DFT results

[DFT-PBE] Ge₂HfNbO₆ in P4/mmm: unit cell volume (Z = 1) = 133.4 Å³
[DFT-r2SCAN] NaIBr₂ in R3̄m: volume of the conventional unit cell (hexagonal axes) = 446.5 Å³, number of formula units Z = 3
[rigid-ion Morse (force field)] Ca₃SiO₅ in I4/mcm: unit-cell volume (36 atoms) = 444.1 Å³
[DFT-r2SCAN] MnVO₄ in Cmmm: cell volume = 114.1 Å³, number of formula units Z = 2
[DFT-HSE06] RuNi₄ in R3̄m (remark: doubtful: the cell isn't fully relaxed): unit cell volume (hexagonal axes) = 179.3 Å³, number of formula units Z = 3
[PET-MAD-S 1.6 (machine-learned potential)] TaNbAsP in Imm2: cell volume = 133.2 Å³, number of formula units Z = 2
[DFT-r2SCAN] CuNiF₈ in P2/c: cell volume = 221.4 Å³, number of formula units Z = 2, volume per atom = 11.07 Å³
[optB88-vdW] ordered MoS₀.₅Se₁.₅ in Cm: cell volume (12 atoms) = 246.7 Å³